Computed values

We ran r2SCAN on the strontium magnesium copper arsenide Sr3Mg2Cu2As4 in P-3m1 (at 300 K) and found that its lattice thermal conductivity along the a axis within a single 100 nm grain is 3.3 W/m·K, its lattice thermal conductivity along the b axis within a single 100 nm grain is 3.3 W/m·K and its grain-interior phonon thermal conductivity parallel to c at 100 nm grain size is 2.1 W/m·K.
We ran r2SCAN on Ge1 Ir1 P1 in Pmn2_1 (at 300 K) and found that its lattice thermal conductivity along the a axis within a single 100 nm grain is 16 W/m·K, its lattice thermal conductivity along the b axis within a single 100 nm grain is 12 W/m·K and its grain-interior phonon thermal conductivity parallel to c at 100 nm grain size is 13 W/m·K.
We ran r²SCAN+U on Mn1 O6 Sn1 Te1 in P-31c (at 300 K) and found that its lattice thermal conductivity along the a axis within a single 100 nm grain is 5.9 W/m·K, its lattice thermal conductivity along the b axis within a single 100 nm grain is 5.9 W/m·K and its grain-interior phonon thermal conductivity parallel to c at 100 nm grain size is 3.2 W/m·K.
We ran r²SCAN+rVV10 on Al2 Se2 Te2 Zn1 in P1 (at 600 K) and found that its lattice thermal conductivity along the a axis within a single 100 nm grain is 2.0 W/m·K, its lattice thermal conductivity along the b axis within a single 100 nm grain is 2.2 W/m·K and its grain-interior phonon thermal conductivity parallel to c at 100 nm grain size is 2.5 W/m·K.
We ran r²SCAN+rVV10 on Al2 Mg1 Se1 Te3 in P1 (at 600 K) and found that its lattice thermal conductivity along the a axis within a single 100 nm grain is 1.6 W/m·K, its lattice thermal conductivity along the b axis within a single 100 nm grain is 1.6 W/m·K and its grain-interior phonon thermal conductivity parallel to c at 100 nm grain size is 2.0 W/m·K.
We ran r2SCAN on the aluminum hydride AlH3 in R-3c (at 600 K) and found that its lattice thermal conductivity along the a axis within a single 100 nm grain is 19 W/m·K, its lattice thermal conductivity along the b axis within a single 100 nm grain is 19 W/m·K and its grain-interior phonon thermal conductivity parallel to c at 100 nm grain size is 26 W/m·K.
When Ag1 O4 Se1 in C2/c (at 300 K) is calculated with r2SCAN, the lattice thermal conductivity along the a axis within a single 100 nm grain is 2.9 W/m·K, the lattice thermal conductivity along the b axis within a single 100 nm grain is 0.91 W/m·K and the grain-interior phonon thermal conductivity parallel to c at 100 nm grain size is 2.9 W/m·K.
When Cs3Ba2USe6 in C2/m (at 300 K) is calculated with r²SCAN+rVV10, the lattice thermal conductivity along the a axis within a single 100 nm grain is 0.87 W/m·K, the lattice thermal conductivity along the b axis within a single 100 nm grain is 0.80 W/m·K and the grain-interior phonon thermal conductivity parallel to c at 100 nm grain size is 0.66 W/m·K.
We ran r²SCAN+U on Sr4FeRuO8 in Cmmm (at 300 K) and found that its lattice thermal conductivity along the a axis within a single 100 nm grain is 3.2 W/m·K, its lattice thermal conductivity along the b axis within a single 100 nm grain is 2.7 W/m·K and its grain-interior phonon thermal conductivity parallel to c at 100 nm grain size is 3.1 W/m·K.
When the titanium tin oxide TiSn2O6 in P4_2/mnm (at 600 K) is calculated with r2SCAN, the lattice thermal conductivity along the a axis within a single 100 nm grain is 6.0 W/m·K, the lattice thermal conductivity along the b axis within a single 100 nm grain is 6.0 W/m·K and the grain-interior phonon thermal conductivity parallel to c at 100 nm grain size is 6.6 W/m·K.
When Ga4 Ge1 Sb2 Te1 in I-42m (at 300 K) is calculated with r²SCAN+rVV10, the lattice thermal conductivity along the a axis within a single 100 nm grain is 6.3 W/m·K, the lattice thermal conductivity along the b axis within a single 100 nm grain is 6.3 W/m·K and the grain-interior phonon thermal conductivity parallel to c at 100 nm grain size is 5.2 W/m·K.
When La2HfO5 in Cmcm (at 600 K) is calculated with r2SCAN, the lattice thermal conductivity along the a axis within a single 100 nm grain is 2.7 W/m·K, the lattice thermal conductivity along the b axis within a single 100 nm grain is 1.8 W/m·K and the grain-interior phonon thermal conductivity parallel to c at 100 nm grain size is 2.7 W/m·K.
We ran r²SCAN+rVV10 on Ge1 Mn2 Se4 in I-42m (at 600 K) and found that its lattice thermal conductivity along the a axis within a single 100 nm grain is 1.0 W/m·K, its lattice thermal conductivity along the b axis within a single 100 nm grain is 1.0 W/m·K and its grain-interior phonon thermal conductivity parallel to c at 100 nm grain size is 1.8 W/m·K.
We ran r2SCAN on Sc3InS6 in R3 (at 600 K) and found that its lattice thermal conductivity along the a axis within a single 100 nm grain is 1.2 W/m·K, its lattice thermal conductivity along the b axis within a single 100 nm grain is 1.2 W/m·K and its grain-interior phonon thermal conductivity parallel to c at 100 nm grain size is 1.4 W/m·K.
When the lanthanum gadolinium oxide La15GdO24 in C2 (at 600 K) is calculated with r2SCAN, the lattice thermal conductivity along the a axis within a single 100 nm grain is 2.3 W/m·K, the lattice thermal conductivity along the b axis within a single 100 nm grain is 2.4 W/m·K and the grain-interior phonon thermal conductivity parallel to c at 100 nm grain size is 2.4 W/m·K.
We ran r2SCAN on the potassium europium molybdenum oxide KEuMo2O8 in P-1 (at 600 K) and found that its lattice thermal conductivity along the a axis within a single 100 nm grain is 1.1 W/m·K, its lattice thermal conductivity along the b axis within a single 100 nm grain is 1.1 W/m·K and its grain-interior phonon thermal conductivity parallel to c at 100 nm grain size is 0.83 W/m·K.
We ran r²SCAN+rVV10 on B1 K2 Na1 P2 in C2/m (at 300 K) and found that its lattice thermal conductivity along the a axis within a single 100 nm grain is 0.73 W/m·K, its lattice thermal conductivity along the b axis within a single 100 nm grain is 1.1 W/m·K and its grain-interior phonon thermal conductivity parallel to c at 100 nm grain size is 0.94 W/m·K.
We ran r2SCAN on the barium copper scandium oxide Ba2CuScO4 in P4/mmm (at 300 K) and found that its lattice thermal conductivity along the a axis within a single 100 nm grain is 3.3 W/m·K, its lattice thermal conductivity along the b axis within a single 100 nm grain is 3.3 W/m·K and its grain-interior phonon thermal conductivity parallel to c at 100 nm grain size is 2.8 W/m·K.
We ran r2SCAN on F1 Na5 O16 Si4 Y4 in I-4 (at 300 K) and found that its lattice thermal conductivity along the a axis within a single 100 nm grain is 1.5 W/m·K, its lattice thermal conductivity along the b axis within a single 100 nm grain is 1.5 W/m·K and its grain-interior phonon thermal conductivity parallel to c at 100 nm grain size is 1.8 W/m·K.
We ran r²SCAN+U on the lithium iron fluoride Li2FeF5 in C2/c (at 300 K) and found that its lattice thermal conductivity along the a axis within a single 100 nm grain is 1.6 W/m·K, its lattice thermal conductivity along the b axis within a single 100 nm grain is 1.9 W/m·K and its grain-interior phonon thermal conductivity parallel to c at 100 nm grain size is 2.3 W/m·K.
When the barium rhodium ruthenium oxide BaRhRuO6 in P312 (at 600 K) is calculated with r2SCAN, the lattice thermal conductivity along the a axis within a single 100 nm grain is 3.2 W/m·K, the lattice thermal conductivity along the b axis within a single 100 nm grain is 3.2 W/m·K and the grain-interior phonon thermal conductivity parallel to c at 100 nm grain size is 1.2 W/m·K.
We ran r²SCAN+rVV10 on As1 In1 S4 in I-4 (at 600 K) and found that its lattice thermal conductivity along the a axis within a single 100 nm grain is 0.84 W/m·K, its lattice thermal conductivity along the b axis within a single 100 nm grain is 0.84 W/m·K and its grain-interior phonon thermal conductivity parallel to c at 100 nm grain size is 1.2 W/m·K.
We ran r2SCAN on Ge1 N3 P1 in P2_1 (at 300 K) and found that its lattice thermal conductivity along the a axis within a single 100 nm grain is 16 W/m·K, its lattice thermal conductivity along the b axis within a single 100 nm grain is 18 W/m·K and its grain-interior phonon thermal conductivity parallel to c at 100 nm grain size is 16 W/m·K.
When the calcium ruthenium oxide Ca3RuO6 in P2_1/c (at 600 K) is calculated with r2SCAN, the lattice thermal conductivity along the a axis within a single 100 nm grain is 1.7 W/m·K, the lattice thermal conductivity along the b axis within a single 100 nm grain is 1.6 W/m·K and the grain-interior phonon thermal conductivity parallel to c at 100 nm grain size is 1.8 W/m·K.
We ran r2SCAN on the strontium calcium copper fluoride SrCa2CuF8 in P-1 (at 300 K) and found that its lattice thermal conductivity along the a axis within a single 100 nm grain is 1.5 W/m·K, its lattice thermal conductivity along the b axis within a single 100 nm grain is 1.6 W/m·K and its grain-interior phonon thermal conductivity parallel to c at 100 nm grain size is 1.6 W/m·K.
We ran r2SCAN on the gadolinium ruthenium oxide Gd5Ru2O12 in C2/m (at 300 K) and found that its lattice thermal conductivity along the a axis within a single 100 nm grain is 4.9 W/m·K, its lattice thermal conductivity along the b axis within a single 100 nm grain is 7.2 W/m·K and its grain-interior phonon thermal conductivity parallel to c at 100 nm grain size is 4.3 W/m·K.
When Gd2Hf2O7 in C2/m (at 300 K) is calculated with r2SCAN, the lattice thermal conductivity along the a axis within a single 100 nm grain is 4.3 W/m·K, the lattice thermal conductivity along the b axis within a single 100 nm grain is 3.5 W/m·K and the grain-interior phonon thermal conductivity parallel to c at 100 nm grain size is 3.8 W/m·K.
When NiCoF4 in Cmmm (at 600 K) is calculated with r²SCAN+U, the lattice thermal conductivity along the a axis within a single 100 nm grain is 4.1 W/m·K, the lattice thermal conductivity along the b axis within a single 100 nm grain is 3.8 W/m·K and the grain-interior phonon thermal conductivity parallel to c at 100 nm grain size is 6.9 W/m·K.
We ran r²SCAN+rVV10 on the barium aluminum sulfide Ba3Al2S6 in C2/c (at 600 K) and found that its lattice thermal conductivity along the a axis within a single 100 nm grain is 0.67 W/m·K, its lattice thermal conductivity along the b axis within a single 100 nm grain is 0.47 W/m·K and its grain-interior phonon thermal conductivity parallel to c at 100 nm grain size is 0.55 W/m·K.
We ran r²SCAN+U on Ba2Ni2ClF7 in P21/m (at 300 K) and found that its lattice thermal conductivity along the a axis within a single 100 nm grain is 1.0 W/m·K, its lattice thermal conductivity along the b axis within a single 100 nm grain is 1.9 W/m·K and its grain-interior phonon thermal conductivity parallel to c at 100 nm grain size is 1.3 W/m·K.
We ran r²SCAN+rVV10 on suredaite (PbSnS3) (at 600 K) and found that its lattice thermal conductivity along the a axis within a single 100 nm grain is 0.48 W/m·K, its lattice thermal conductivity along the b axis within a single 100 nm grain is 1.4 W/m·K and its grain-interior phonon thermal conductivity parallel to c at 100 nm grain size is 0.49 W/m·K.
We ran r²SCAN+U on the strontium iron rhodium oxide Sr3FeRhO6 in R-3c (at 300 K) and found that its lattice thermal conductivity along the a axis within a single 100 nm grain is 3.3 W/m·K, its lattice thermal conductivity along the b axis within a single 100 nm grain is 3.3 W/m·K and its grain-interior phonon thermal conductivity parallel to c at 100 nm grain size is 6.2 W/m·K.